Computed values

r2SCAN+rVV10 predicts that Cu3Au-type Pt₃Zn (at the lattice parameters of CoPt₃) (remark: doubtful) has a density of states within about 0.2 eV of the Fermi energy of 0.854 states/eV per atom and an average Fermi velocity of 4.317 10⁵ m/s. rVV10 predicts that ordered Zr₁.₅Ti₀.₅PTe₂ in Pm (at the lattice parameters of Zr₃TiP₂Se₄) has a density of states within about 0.2 eV of the Fermi energy of 0.454 states/eV per atom. rev-vdW-DF2 gives Ge3Si6C in R3m a density of states within about 0.2 eV of the Fermi energy of 0.075 states/eV per atom. r²SCAN gives Ir₅Ni in Cmmm (+1% isotropic strain within the (001) plane) a density of states within about 0.2 eV of the Fermi energy of 1.235 states/eV per atom, a strain energy of 4.226 meV per atom and a mean biaxial stress (tension positive) of 4.946 GPa. GGA-PBEsol predicts that Bi₂La in P4/nmm has a density of states within about 0.2 eV of the Fermi energy of 0.807 states/eV per atom and a relative energy vs. the Cmcm polymorph of 89.42 meV per atom. r²SCAN gives Ni₂PdPt₂Mn₅ in P4/mmm a density of states within about 0.2 eV of the Fermi energy of 0.329 states/eV per atom, a spin polarisation of the electronic states near the Fermi level of -17.01 % and a maximum atom-resolved spin moment of 4.014 μ_B. GGA-PBEsol predicts that In₃CdBa in I-4m2 has a density of states within about 0.2 eV of the Fermi energy of 0.328 states/eV per atom. optB88-vdW+SOC predicts that Au₂PtSc₃ in P4/mmm (remark: doubtful) has a density of states within about 0.2 eV of the Fermi energy of 0.735 states/eV per atom. LDA predicts that Al₅CuPtCo in P4mm has a density of states within about 0.2 eV of the Fermi energy of 0.488 states/eV per atom, a spin polarisation of the electronic states near the Fermi level of 4.81 % and a maximum atom-resolved spin moment of 0.212 μ_B. GGA-PBEsol predicts that Cd₃N in P-6m2 has a density of states within about 0.2 eV of the Fermi energy of 0.545 states/eV per atom and an average Fermi velocity of 4.801 10⁵ m/s. r²SCAN predicts that C49 titanium disilicide (+2% isotropic strain within the (100) plane) has a density of states within about 0.2 eV of the Fermi energy of 0.252 states/eV per atom, a strain energy of 9.281 meV per atom and a mean biaxial stress (tension positive) of 5.117 GPa. r2SCAN+rVV10 gives CuNiMg₂ in P4/mmm a density of states within about 0.2 eV of the Fermi energy of 0.440 states/eV per atom and an average Fermi velocity of 6.409 10⁵ m/s. MS2 predicts that Cr₄ScC₄ in I4/m (external pressure of 2 GPa) has a density of states within about 0.2 eV of the Fermi energy of 0.744 states/eV per atom. vdW-DF2 predicts that CaYLi2Pb2 in P-3m1 (on the lattice of CaYLi2Sn2) has a density of states within about 0.2 eV of the Fermi energy of 0.458 states/eV per atom. HISS gives tetragonal GeP in I4mm a density of states within about 0.2 eV of the Fermi energy of 0.169 states/eV per atom and an average Fermi velocity of 17.66 10⁵ m/s. r2SCAN+SOC predicts that Bi₃AlGa₃As in Pm has a density of states within about 0.2 eV of the Fermi energy of 0.074 states/eV per atom. HISS predicts that GaZnY in P6₃mc (external pressure of 4 GPa) has a density of states within about 0.2 eV of the Fermi energy of 0.098 states/eV per atom. HISS+SOC gives CuCoHf₂Ge₂ in P3m1 a density of states within about 0.2 eV of the Fermi energy of 0.171 states/eV per atom. LDA (VWN) gives CdGaFe₆ in P4/mmm (at the lattice parameters of Fe₆GaIn) a density of states within about 0.2 eV of the Fermi energy of 0.739 states/eV per atom, a spin polarisation of the electronic states near the Fermi level of -51.37 % and a maximum atom-resolved spin moment of 2.531 μ_B. HSE gives Al₃CuNiLiY₃ in P-6 a density of states within about 0.2 eV of the Fermi energy of 0.607 states/eV per atom. r2SCAN+D3(BJ)-ATM+SOC gives Cd₂Rh₃Sb in P-3m1 (at the lattice parameters of Rh₃Zn₂Sb) a density of states within about 0.2 eV of the Fermi energy of 0.542 states/eV per atom. vdW-DF3-opt2 gives AgCuF₂ in Pmma a density of states within about 0.2 eV of the Fermi energy of 0.771 states/eV per atom. GGA-PBEsol gives Ga₂CuHf in Cmcm (external pressure of 2 GPa) a density of states within about 0.2 eV of the Fermi energy of 0.466 states/eV per atom. r2SCAN+SOC predicts that La3Zn2Ga in P4/mmm (-0.75% biaxial strain in the (100) plane) has a density of states within about 0.2 eV of the Fermi energy of 1.034 states/eV per atom, a strain energy of 0.613 meV per atom and a mean biaxial stress (tension positive) of -0.490 GPa.